{"formula": "MnPtSnO6", "sg": "P42nm", "xc": "r2SCAN+U", "formation energy per atom [eV/atom]": -1.47}
{"formula": "Pd4Ag4Ge", "sg": "I4/mmm, tetragonal", "xc": "rev-vdW-DF2", "formation energy per atom [eV/atom]": -0.10}
{"formula": "Pt8YCa3", "sg": "R3m, rhombohedral", "xc": "r²SCAN", "formation energy per atom [eV/atom]": -1.06}
{"formula": "HfGe", "sg": "P6_3/mmc, hexagonal", "xc": "TM", "formation energy per atom [eV/atom]": -0.69}
{"formula": "Pa3ThO8", "sg": "R-3m, rhombohedral", "xc": "r²SCAN", "formation energy per atom [eV/atom]": -3.91}
{"formula": "Pb3SiO6", "sg": "R-3, rhombohedral", "xc": "r²SCAN", "formation energy per atom [eV/atom]": -1.52}
{"formula": "Sn3SrSe4", "sg": "Pm, monoclinic", "xc": "r2SCAN+rVV10", "formation energy per atom [eV/atom]": -0.93}
{"formula": "TlGaSe2", "sg": "I4/mcm", "xc": "r2SCAN+rVV10", "formation energy per atom [eV/atom]": -0.67}
{"formula": "Cs2GeBr4", "sg": "I4/mmm, tetragonal", "xc": "MS0", "formation energy per atom [eV/atom]": -1.46}
{"formula": "C16H18N4S2", "sg": "P2_1/c, monoclinic", "xc": "r2SCAN+rVV10", "formation energy per atom [eV/atom]": -0.04}
{"formula": "SnZnHfMg", "sg": "Pmmm, orthorhombic", "xc": "r²SCAN", "formation energy per atom [eV/atom]": -0.20}
{"formula": "AuTi2", "sg": "I4/mmm, tetragonal", "xc": "GGA-PBEsol", "formation energy per atom [eV/atom]": -0.37}
{"formula": "Y3AuZn2", "sg": "P4/mmm", "xc": "r2SCAN+SOC", "formation energy per atom [eV/atom]": -0.60}
{"formula": "Heusler MnRu2Si", "xc": "PET-OMATPES (a learned potential that was trained on r2SCAN), at its own relaxed structure and not DFT's", "formation energy per atom [eV/atom]": -0.58}
{"formula": "PbGe3S4", "sg": "Pmmm", "xc": "SevenNet-0 (machine-learned potential)", "formation energy per atom [eV/atom]": -0.22}
{"formula": "BiInAu2", "sg": "Pmmm, orthorhombic", "xc": "GGA-PBEsol", "formation energy per atom [eV/atom]": -0.05}